DFT results

BaSn0.75Ti0.25O3/KNbO3 on KNbO3(001) | a dielectric-dependent hybrid with spin–orbit coupling (remark: this method failed a lab check: barrier for electrons) | ΔEc (second layer relative to the first layer): -1.33 eV
AlAs/GaAs heterostructure, pseudomorphic on GaAs(001) | HSE06 with spin–orbit coupling | ΔEc (second layer relative to the first layer): -0.0791 eV | ΔEv (first layer relative to the second layer): -0.587 eV | computed band gap Eg of the first layer: 1.97 eV | computed band gap Eg of the second layer: 1.30 eV; vs experimental value: the interface of AlAs with GaAs: valence band offset = 0.4 eV (in size, (110) face, GaAs grown on AlAs at 580 C, XPS); the interface of GaAs with AlAs: conduction band offset = 0.29 eV (AlAs's edge is the higher, 300 K)
InP/Hg0.25Cd0.75S0.8125Te0.1875 heterostructure, pseudomorphic on InP(110) | HSE06 with spin–orbit coupling (remark: this method failed a lab check: barrier for electrons) | ΔEc (second layer relative to the first layer): -0.383 eV
Ba0.5Pb0.5SnO3/K0.5Ag0.5TaO3 heterostructure, pseudomorphic on SrSnO3(001) | a dielectric-dependent hybrid with spin–orbit coupling (remark: this method failed a lab check: barrier for electrons) | ΔEc (second layer relative to the first layer): 0.558 eV
In0.6875Ga0.3125As/In0.8125Ga0.1875P heterostructure, pseudomorphic on InP(110) | HSE06 with spin–orbit coupling | ΔEc (second layer relative to the first layer): 0.339 eV | ΔEv (first layer relative to the second layer): 0.471 eV | computed band gap Eg of the first layer: 0.500 eV | computed band gap Eg of the second layer: 1.310 eV
KTaO3/LaScO3 heterostructure, pseudomorphic on YLuO3(001) | a dielectric-dependent hybrid with spin–orbit coupling (remark: this method failed a lab check: barrier for electrons) | ΔEc (second layer relative to the first layer): 2.459 eV
BaTiO3/Sr0.5Ca0.5Sn0.25Ti0.75O3 heterostructure, pseudomorphic on BaTiO3(001) | a dielectric-dependent hybrid with spin–orbit coupling (remark: this method failed a lab check: barrier for electrons) | ΔEc (second layer relative to the first layer): 0.371 eV
In0.1875Ga0.8125As0.6875P0.3125/GaAs0.875P0.125 heterostructure, pseudomorphic on GaAs(001) | HSE06 with spin–orbit coupling | ΔEc (second layer relative to the first layer): 0.081 eV | ΔEv (first layer relative to the second layer): -0.066 eV | computed band gap Eg of the first layer: 1.386 eV | computed band gap Eg of the second layer: 1.401 eV
Sr0.5Pb0.5Sn0.25Ge0.75O3/SrHf0.25Ge0.75O3 heterostructure, pseudomorphic on SrHf0.25Ge0.75O3(001) | a dielectric-dependent hybrid with spin–orbit coupling (remark: this method failed a lab check: barrier for electrons) | ΔEc (second layer relative to the first layer): 1.945 eV
In0.125Ga0.875As/In0.1875Al0.5625Ga0.25As on GaAs(001) | HSE06 with spin–orbit coupling | ΔEc (second layer relative to the first layer): 0.454 eV | ΔEv (first layer relative to the second layer): 0.300 eV | computed band gap Eg of the first layer: 1.09 eV | computed band gap Eg of the second layer: 1.84 eV
In0.375Ga0.625As/AlAs heterostructure, pseudomorphic on In0.25Al0.75As(001) | HSE06 with spin–orbit coupling | ΔEc (second layer relative to the first layer): 0.512 eV | ΔEv (first layer relative to the second layer): 0.548 eV | computed band gap Eg of the first layer: 0.764 eV | computed band gap Eg of the second layer: 1.82 eV
GaAs/Al0.6875Ga0.3125As0.9375P0.0625 heterostructure, pseudomorphic on GaAs(001) | HSE06 with spin–orbit coupling | ΔEc (second layer relative to the first layer): 0.228 eV | ΔEv (first layer relative to the second layer): 0.425 eV | computed band gap Eg of the first layer: 1.304 eV | computed band gap Eg of the second layer: 1.957 eV
In0.75Ga0.25P/In0.75Al0.25P heterostructure, pseudomorphic on GaAs(001) | HSE06 with spin–orbit coupling | ΔEc (second layer relative to the first layer): 0.263 eV | ΔEv (first layer relative to the second layer): 0.124 eV | computed band gap Eg of the first layer: 1.615 eV | computed band gap Eg of the second layer: 2.002 eV
Al0.3125Ga0.6875As0.4375Sb0.5625/In0.6875Al0.3125As heterostructure, pseudomorphic on InP(001) | HSE06 with spin–orbit coupling | ΔEc (second layer relative to the first layer): -0.553 eV | ΔEv (first layer relative to the second layer): 0.429 eV | computed band gap Eg of the first layer: 1.127 eV | computed band gap Eg of the second layer: 1.003 eV
β-AlIn0.25Ga0.75O3/β-Al0.75Ga1.25O3 heterostructure, pseudomorphic on β-Ga2O3(−201) | a dielectric-dependent hybrid with spin–orbit coupling | ΔEc (second layer relative to the first layer): -0.074 eV | computed band gap Eg of the first layer: 5.746 eV | computed band gap Eg of the second layer: 5.731 eV
SrZr0.75Ge0.25O3/La0.5Y0.5ScO3 heterostructure, pseudomorphic on SrZr0.75Ge0.25O3(001) | a dielectric-dependent hybrid with spin–orbit coupling (remark: this method failed a lab check: barrier for electrons) | ΔEc (second layer relative to the first layer): 0.673 eV